KMoO2 (R-3m, No. 166), temperature: 300, mass of: K, mass: 23.0
functional: Boltzmann equation in r2SCAN+U, with K's mass set to 23
r2SCAN+U BTE mode-averaged phonon linewidth normalized by frequency at 300 K with mass substitution on one element: 1.39 %
relative coherence contribution to the lattice thermal conductivity at 300 K (BTE, r2SCAN+U, mass of one element modified): 1.11 %
relative contribution of four-phonon processes to the scattering of heat-carrying modes at 300 K, from the r²SCAN+U Boltzmann transport equation with the atomic mass of one element modified: 17.4 %
phonon mean free path at 50% cumulative lattice thermal conductivity at 300 K (BTE, r2SCAN+U, one element's mass changed): 32.7 nm